Calculated properties

| crystal | symmetry | theory | result |
|---|---|---|---|
| Si3C2Ge | Imm2 | PBE | unit cell volume 160.7 Å³; number of formula units Z 2; volume per atom 13.39 Å³ |
| SrCd₂P₂ | No. 164 | SevenNet-0 (machine-learned potential) | unit cell volume 122.4 Å³; number of atoms in the cell 5; volume per atom 24.47 Å³ |
| Y₂Ni₂In | No. 127 | r²SCAN | unit cell volume (Z = 2) 198.7 Å³; volume per atom 19.87 Å³ |
| KCNS | Pbcm | MACE-MPA-0 (machine-learned potential) | unit cell volume (Z = 4) 355.4 Å³ |